Q: What does r2SCAN meta-GGA give for Li3RhAl4 (space group R3m)?
A: The cell volume (hexagonal axes) is 347.3 Å³, the number of formula units Z is 3 and the volume per atom is 14.47 Å³.

Task: estimate the SevenNet-0 (machine-learned potential) result for TcCuF₆ (space group R-3).
Answer: cell volume V (hexagonal axes) 340.7 Å³ and number of atoms in the cell 24

Task: estimate the MACE-MPA-0 (machine-learned potential) result for RuCo₂CuAl₄ (space group R-3m).
Answer: cell volume V (hexagonal axes, Z = 3) 299.5 Å³

Q: What does r2SCAN meta-GGA give for MgSc₂S₄ (space group P2/m)?
A: The volume of the unit cell is 141.7 Å³ and the number of formula units Z is 1.

Q: What does r2SCAN meta-GGA give for KH4Cl5 (space group I41/a)?
A: The cell volume is 982.0 Å³ and the number of formula units Z is 4.

Q: What does r²SCAN+rVV10 give for trigonal Te (space group P3₁21)?
A: The unit cell volume (3 atoms) is 103.0 Å³.

Q: What does DFT (PBEsol) give for Li6ZnS4 (space group P63mc)?
A: The unit cell volume is 351.5 Å³ and the number of atoms in the cell is 22.

Q: What does r²SCAN+rVV10 give for LaTe₂ (space group P2₁/c)?
A: The cell volume (12 atoms) is 384.4 Å³ and the volume per atom is 32.03 Å³.

Q: What does r²SCAN+rVV10 give for HgNb₆Te₈ (space group P-3)?
A: The volume of the unit cell (Z = 1) is 365.2 Å³ and the volume per atom is 24.35 Å³.

Task: estimate the DFT (PBEsol) result for Rb₂BaSiSe₄ (space group I-42m).
Answer: cell volume (16 atoms) 567.3 Å³

Q: What does DFT (PBE) give for RuNi₃N (space group C2/m)?
A: The conventional cell volume is 216.4 Å³ and the number of formula units Z is 4.

Task: estimate the r2SCAN meta-GGA result for K₂W₂O₇ (space group I4/mmm).
Answer: volume of the unit cell 314.4 Å³ and number of formula units Z 2

Task: estimate the HSE06 hybrid DFT result for RhAu (space group Fddd) (remark: doubtful).
Answer: unit cell volume 250.6 Å³ and number of formula units Z 8

Task: estimate the DFT (PBE) result for zeta-Fe2N-type W₂C.
Answer: conventional cell volume 151.6 Å³ and number of atoms in the cell 12

Q: What does r2SCAN meta-GGA give for SrAg₂Zn₅ (space group Immm)?
A: The cell volume is 307.2 Å³, the number of atoms in the cell is 16 and the volume per atom is 19.20 Å³.

Q: What does MACE-MPA-0+D3(BJ) (machine-learned potential) give for NaBiHfTiO₆ (space group F-43m)?
A: The unit cell volume (Z = 4) is 504.4 Å³.

Task: estimate the r²SCAN+U result for Na₃Ni₃MnO₈ (space group C2/m).
Answer: unit cell volume 313.5 Å³ and number of atoms in the cell 30

Task: estimate the r2SCAN meta-GGA result for Zr2TaC2 (space group Pmmm).
Answer: unit cell volume (10 atoms) 145.5 Å³ and volume per atom 14.55 Å³

Task: estimate the r²SCAN+rVV10 result for K₃LuBr₆ (space group P2₁/c).
Answer: volume of the conventional unit cell (20 atoms) 678.2 Å³

Task: estimate the r2SCAN meta-GGA result for AlGaB₄ (space group Fddd).
Answer: unit cell volume 856.8 Å³ and number of formula units Z 16

Task: estimate the PET-OMAD-S (machine-learned potential) result for AgCu (space group P4/nmm).
Answer: volume of the conventional unit cell (Z = 4) 112.0 Å³ and volume per atom 14.00 Å³

Task: estimate the r2SCAN meta-GGA result for CoZn₄ (space group I4/mmm).
Answer: cell volume V (10 atoms) 132.1 Å³ and volume per atom 13.21 Å³

Q: What does PET-MAD-S 1.6 (machine-learned potential) give for TiPd (space group P4/nmm)?
A: The volume of the unit cell is 62.93 Å³ and the number of formula units Z is 2.

Q: What does r2SCAN meta-GGA give for BaCaZr₂O₆ (space group Imm2)?
A: The volume of the unit cell is 279.6 Å³ and the number of formula units Z is 2.

Task: estimate the r²SCAN+rVV10 result for KCuScCl₆ (space group C2).
Answer: conventional cell volume 474.8 Å³ and number of formula units Z 2

Task: estimate the r2SCAN meta-GGA result for MnNiRhSn (space group F-43m).
Answer: volume of the unit cell 234.4 Å³ and number of atoms in the cell 16

Task: estimate the r²SCAN+rVV10 result for SrCa2F (space group Fd-3m).
Answer: cell volume V (Z = 8) 1165 Å³

Task: estimate the PET-OMat-S (machine-learned potential) result for Li₂TeS (space group Cm).
Answer: unit cell volume 190.4 Å³ and number of formula units Z 2

Task: estimate the r2SCAN meta-GGA result for LiPbP (space group P6₃mc).
Answer: volume of the unit cell 140.2 Å³, number of atoms in the cell 6 and volume per atom 23.36 Å³

Task: estimate the DFT (PBEsol) result for Rh₃CoNi₂ (space group R32).
Answer: volume of the unit cell (hexagonal axes) 220.9 Å³, number of atoms in the cell 18 and volume per atom 12.27 Å³

Task: estimate the DFT (PBE) result for RuCoPdNi (space group Pmmm).
Answer: volume of the unit cell (4 atoms) 51.89 Å³

Task: estimate the PET-OMat-S (machine-learned potential) result for Mg2AlVO6 (space group Cc).
Answer: cell volume (Z = 4) 471.4 Å³